First-principles data

Formula & Symmetry & Method & ρ × λ (worst axis) [×10⁻¹⁶ Ω m²] \\
\hline
GaIrPdSnSr & P4/nmm, #129 & r²SCAN & 29.4 \\
Ir₃PtSi₄Y₂ & P4̄m2, #115 & r²SCAN & 49.7 \\
CoMnY₂ & R3m, #160 & r2SCAN+rVV10 & 72.3 \\
AlScSn & Cmcm, #63 & r²SCAN & 21.9 \\